Simulation summary

With r2SCAN with spin–orbit coupling, we obtain for ordered GeTe0.8Se0.2 (space group C2/m) (remark: The undoped crystal's own electrons and holes change the coefficient by 10 μV/K or more up to 10¹⁸ per cm³ at 300 K, up to 10¹⁹ at 600 K and up to 10²⁰ at 900 K, and the second set's often at heavier doping and lower temperature too. Those values hang on the gap, and on giving electrons and holes the same relaxation time. r2SCAN usually makes a gap too narrow. HSE06 gives these bands a gap of 0.28 eV) a Seebeck coefficient α without doping (third most conductive axis, T = 300 K) of 87 uV/K, a Seebeck coefficient α without doping (third most conductive axis, T = 600 K) of 55 uV/K and a Seebeck coefficient α without doping (third most conductive axis, T = 900 K) of 25 uV/K.
Calculations on a zircon-type HfSiO4(110)/aragonite-type LaBO3(011) stack with r2SCAN+rVV10 yield a work of separation W_sep of 0.32 J/m², a minimum interfacial distance of 2.75 angstrom and an interfacial dipole of -0.30 eV.
With r2SCAN+rVV10, we obtain for AgAuC4F12O12S4 (space group C2/c) a monolayer electron affinity of 5.82 eV, a layer thickness between outermost atomic planes of 9.00 angstrom, a bulk interlayer spacing of 10.60 angstrom and a shortest distance between atoms in adjacent layers of 2.81 angstrom.
Calculations on AuC2Cr4Ga (space group P-6m2) with r²SCAN yield a net magnetic moment μ of 0.0 μ_B/atom.
With r²SCAN, we obtain for Ba4HfO6 (space group R-3c) (evaluated at temperature T = 600 K) a lattice contribution to the thermal conductivity along a within one grain of size 100 nm of 1.1 W/mK, an intragrain lattice thermal conductivity along b for a grain size of 100 nm of 1.1 W/mK and a κ_L ∥ c (within one 100 nm grain) of 1.6 W/mK.
Calculations on SiH4 (monosilane) (space group I-43m) with vdW-DF2 yield a C11 of 5.49 GPa, a C12 of 5.24 GPa and a C44 of 6.03 GPa.
With r²SCAN, we obtain for BaO8S2Zn (space group P-3) a highest LO frequency of the IR-active modes of 1213 cm-1.
Calculations on CuFePt (space group Imm2) (uud state) with r²SCAN yield a net magnetic moment μ of 0.4 μ_B/atom.
Calculations on antisite zirconium on the strontium sublattice in O12Sr4TiZr3 (space group P-1) (Wyckoff site 2i, x = 0.5, y = 0.98, z = 0.74) with r2SCAN with HSE06 band edges (remark: further charges may be stable) yield a (+2/+1) defect level above the top of the valence band of 3.79 eV and a (+2/+1) defect level below the bottom of the conduction band of 0.44 eV.
With r2SCAN+rVV10 with HSE06 band edges, we obtain for cubic SrTe(100) on cubic BaSnO3(100) a valence band offset E_v(SrTe) − E_v(BaSnO3) of 2.32 eV and a conduction band offset E_c(SrTe) − E_c(BaSnO3) of 1.93 eV.
When NiS (P63/mmc) is measured, the density is 5.5 g/cm³ (NiAs type). When NiS (phase not stated) is measured, the cohesive energy is 797 kJ/mol (heats of formation). Calculations on NiAs-type nickel monosulfide with r²SCAN yield a D_calc of 5.37 g/cm3, an energy above the convex hull of competing phases of -24 meV atom⁻¹ and an E_coh per atom of 4.29 eV per atom.
Calculations on CuS2Sc (space group P2/m) with r²SCAN yield a Fröhlich coupling constant α for electrons of 0.700, an electron polaron stabilization energy of 28 meV, a m*_pol (electron) of 0.56 m₀, a Fröhlich electron-phonon coupling parameter for holes of 0.736, a hole polaron binding energy of 29 meV and a polaron-renormalised hole mass of 0.61 m₀.